compound, symmetry, theory, remark, result
TaNb4Fe4As4, I4/m, r2SCAN, -, cell volume V (26 atoms) 387.4 Å³
ZrNiAs, P63/mmc, AM05, -, unit-cell volume (6 atoms) 93.47 Å³; volume per atom 15.58 Å³
Hf4ZnGa, I422, revTPSS, -, volume of the conventional unit cell 225.1 Å³; number of atoms in the cell 12
UCo2In, Fm-3m, MS0, doubtful, conventional cell volume (Z = 4) 267.4 Å³
Ca2O2Cl3, C2/m, PBEsol, -, unit-cell volume 303.5 Å³; number of atoms in the cell 14
CdTe, P6422, PBE0, -, unit cell volume (6 atoms) 187.3 Å³; volume per atom 31.21 Å³
Ba3SrGa4Si4, P-6m2, PBEsol, -, cell volume V (12 atoms) 302.6 Å³
rock-salt HgS, -, HSE12s, -, volume of the conventional unit cell (8 atoms) 166.9 Å³; volume per atom 20.86 Å³
Se, P3121, r2SCAN, doubtful: it relaxed to a cell whose proportions differ from the given one's by over 8%, unit cell volume 87.06 Å³; number of atoms in the cell 3
Ni3Cu3In2, R-3m, r2SCAN, -, unit cell volume (hexagonal axes) 317.0 Å³; number of formula units Z 3
VNiSi, F-43m, PBEsol, -, cell volume (Z = 4) 159.3 Å³; volume per atom 13.27 Å³
VAu2, Cmcm, AM05, -, unit cell volume 188.8 Å³; number of atoms in the cell 12
Ti3Nb2Sb, Ama2, r2SCAN, -, volume of the unit cell (48 atoms) 865.0 Å³; volume per atom 18.02 Å³
Zr8Ni9Sn8, F-43m, r2SCAN, -, unit cell volume (100 atoms) 1849 Å³
YScSn, P4/nmm, LDA, -, cell volume V 148.0 Å³; number of formula units Z 2; volume per atom 24.67 Å³
Na2PbMnBr8, P2/m, r2SCAN+U+rVV10, -, cell volume 354.4 Å³; number of atoms in the cell 12